## Ba2V2O7 (space group P-1), electrons
HSE06+SOC results
remark: The electrons are so heavy that they may hop rather than move in bands, which the calculation assumes
S at carrier concentration 1e+18 cm⁻³ and T = 900 K: -824 uV/K
S at carrier concentration 1e+19 cm⁻³ and T = 900 K: -626 uV/K
S at carrier concentration 1e+20 cm⁻³ and T = 900 K: -427 uV/K
S at carrier concentration 1e+21 cm⁻³ and T = 900 K: -228 uV/K

## ScCuB4 (space group #55)
r2SCAN results
cell volume per atom: 9 A^3/atom

## Cs2Ni3S4 (space group #194), valence-band holes
r2SCAN+SOC results
remark: The undoped crystal's own electrons and holes change the coefficient by 10 μV/K or more up to 10¹⁹ per cm³ at 900 K, and the second set's often at heavier doping and lower temperature too. Those values, of which some even have their sign reversed, hang on the gap, and on giving electrons and holes the same relaxation time. r2SCAN usually makes a gap too narrow
S at carrier concentration 1e+18 cm⁻³ and T = 300 K: 683 uV/K
S at carrier concentration 1e+19 cm⁻³ and T = 300 K: 485 uV/K
S at carrier concentration 1e+20 cm⁻³ and T = 300 K: 287 uV/K
S at carrier concentration 1e+21 cm⁻³ and T = 300 K: 97 uV/K

## Ta2V3O12 (space group #60)
r2SCAN results
cell volume per atom: 16 A^3/atom

## Sn7Te10 (space group #166)
r2SCAN+rVV10 results
ρλ figure of merit along the worst transport axis: 44.8 ×10⁻¹⁶ Ω m²

## Cs2CuTe2 (space group #12)
vdW-DF results
remark: doubtful: it includes the strain energy of another functional's geometry
formation enthalpy: -0.8 eV per atom

## MgTaCo2 (space group #123), (001)-plane biaxial strain: +1.6%, cell clamped out of plane
r2SCAN results
minimum optical phonon frequency ω_min at the Γ point (imaginary modes negative): 146.9 cm⁻¹

## Zr3Ir2 (space group P-3m1)
r2SCAN results
wavelength of the reflectance dip: 400 nm
reflectance at the local minimum of the reflection spectrum: 37 %

## AgZn2GaSe4 (space group #121)
HSE06 results
computed minimum direct band gap: 1.782 eV

## ordered Ga0.8Al0.2Sb (space group #160)
HSE06+SOC results
undoped conductivity σ along lattice vector a divided by scattering time τ at 600 K: 0.0018 ×10¹⁸ per Ω m s
undoped conductivity σ along lattice vector a divided by scattering time τ at 900 K: 0.047 ×10¹⁸ per Ω m s
intrinsic c-axis conductivity normalised by the relaxation time τ at 600 K: 0.0013 ×10¹⁸ per Ω m s
intrinsic c-axis conductivity normalised by the relaxation time τ at 900 K: 0.035 ×10¹⁸ per Ω m s

## Y2RuZn (space group #225)
r2SCAN results
CIE L*: 73
color coordinate a*: 0.00
CIELAB b*: -4
CIELAB chroma C*: 4

## GeCSi6 (space group #6)
HSE06 results
max. Γ phonon freq. (computed cell): 705.5 cm⁻¹
enthalpy of mixing ΔH_mix from the P2/m end members GeSi3 and CSi3: 15.74 meV atom⁻¹